{"formula": "aluminum nitride", "sg": "Fm3̄m", "xc": "DFT (PBE)", "unit-cell volume [Å³]": 67.73, "number of atoms in the cell": 8, "volume per atom [Å³]": 8.466}